rhombohedral Hf3 Na4 Pa1 S8 (No. 166) was studied in r²SCAN, where its mean Bader charge (Na) equals 0.86 e, its mean Bader charge (Pa) equals 2.01 e, its mean Bader charge (Hf) equals 1.95 e and its mean Bader charge (S) equals -1.41 e.
Within SevenNet-0 (machine-learned potential), ZrCoSi3 (Cmmm) is found to have a shear modulus (Hill average) of 40.57 GPa, a Young's modulus (Hill average) of 109.2 GPa, a Poisson's ratio (Hill average) of 0.345, a longitudinal speed of sound in a polycrystal of 5.762 km/s, a transverse speed of sound in a polycrystal of 2.800 km/s and an elastic Debye temperature of 379.4 K.
Within HSE, cubic Al1 F6 Y1 (No. 225) is found to have a formation energy of -4.04 eV per atom.
Within r²SCAN, triclinic Al13 Mn2 (No. 2) is found to have a field gradient Vzz (Mn) of -1.07 ×10²¹ V/m², a field gradient's asymmetry (Mn) of 0.71, a quadrupole coupling size (Mn) of 8.56 MHz and a highest NQR line (Mn) of 2.38 MHz.
tetragonal Ba3 Ga2 O6 (No. 139) was studied in DFT-LDA, where its bulk modulus equals 120 GPa.
orthorhombic Ga3 La1 O6 (No. 33) was studied in r²SCAN, where its computed least direct gap equals 3.05 eV.
Within r²SCAN, hexagonal Cu2 Zr1 (No. 191) is found to have a colour CIELAB (L*) of 84, a colour CIELAB (a*) of 3, a colour CIELAB (b*) of 9 and a colour CIELAB (C*) of 9.
Within r²SCAN, monoclinic O12 Pt2 Y5 (No. 12) is found to have a site moments (Pt) of 0.18 μB.
Within r²SCAN, a vanadium substitutional on W in monoclinic Mg3 O6 W1 (No. 14) (1-in-4 replacement) is found to have a net spin moment of the cell of 1 μB and a largest spin moment on one atom of 0.248 μB.
orthorhombic Nb1 Se2 Te6 W3 (No. 25) was studied in r2SCAN+rVV10, where its plasma frequency equals 1.47 eV, its rms Fermi velocity equals 2.63 ×10⁵ m/s, its resistivity times mean free path equals 63.4 ×10⁻¹⁶ Ω m², its lowest plasma frequency equals 0.51 eV, its highest plasma frequency equals 2.20 eV and its resistivity times mean free path along best axis equals 29.8 ×10⁻¹⁶ Ω m².
monoclinic Pb6 Po1 Se5 (No. 12) was studied in r2SCAN+rVV10, where its nearest neighbours (Pb–Se) equals 2.99 Å and its nearest neighbours (Pb–Po) equals 3.23 Å.
The (010) surface of MgPt3Sn5 (Imm2) was studied in r²SCAN, where its surface energy equals 0.78 J/m².